DFT results

When the Y-Ni-Au compound Y8NiAu2 (C2/m) is calculated with DFT-r2SCAN, the C46 is 5.2 GPa.
When the lanthanum cobalt germanide La2CoGe2 (C2/m) is calculated with DFT-r2SCAN, the C44 is 49.9 GPa, the C55 is 40.3 GPa, the C66 is 42.9 GPa, the C15 is -8.7 GPa, the C25 is -0.8 GPa and the C35 is -20.8 GPa.
We ran DFT-r2SCAN on MgRhSn4 (I4/mcm) and found that its C11 is 134 GPa, its C12 is 34.4 GPa, its C13 is 46.8 GPa, its C33 is 105 GPa, its C44 is 10.8 GPa and its C66 is 42.6 GPa.
When C10H12N2O2 (P-1) is calculated with r2SCAN+rVV10, the C45 is -6.1 GPa, the C46 is 1.0 GPa and the C56 is -1.3 GPa.
We ran DFT-r2SCAN on the Ca-Mg-Rh compound CaMgRh (Pnma) and found that its C11 is 98.2 GPa, its C12 is 45.6 GPa, its C13 is 39.0 GPa, its C22 is 88.7 GPa, its C23 is 54.8 GPa and its C33 is 97.4 GPa.
We ran DFT-r2SCAN on the barium titanium oxide Ba4Ti11O26 (P1) and found that its C44 is 46.3 GPa, its C55 is 77.8 GPa, its C66 is 73.7 GPa, its C14 is -9.1 GPa, its C15 is -1.6 GPa and its C16 is 3.3 GPa.
When the magnesium mercury telluride MgHgTe2 (P-4m2) is calculated with r2SCAN+rVV10 and r2SCAN, the C11 is 63.2 GPa, the C12 is 25.0 GPa, the C13 is 35.3 GPa, the C33 is 48.6 GPa, the C44 is 18.4 GPa and the C66 is 7.8 GPa.
We ran DFT-r2SCAN on Y6HfS8 (Fm-3m) and found that its C11 is 216 GPa, its C12 is 25.5 GPa and its C44 is 34.8 GPa.
When Li4SrN2 (I41/amd) is calculated with DFT-r2SCAN, the C11 is 133 GPa, the C12 is 9.7 GPa, the C13 is 25.1 GPa, the C33 is 127 GPa, the C44 is 22.5 GPa and the C66 is 16.0 GPa.
When SrLaAuSn (F-43m) is calculated with DFT-r2SCAN, the C11 is 89.7 GPa, the C12 is 31.0 GPa and the C44 is 22.2 GPa.
We ran DFT-r2SCAN on Zr2MoB6 (P6/mmm) and found that its C11 is 571 GPa, its C12 is 80.5 GPa, its C13 is 156 GPa, its C33 is 418 GPa and its C44 is 216 GPa.
When LaAuOSe (Cmme) is calculated with DFT-r2SCAN, the C44 is 18.4 GPa, the C55 is 46.8 GPa and the C66 is 37.0 GPa.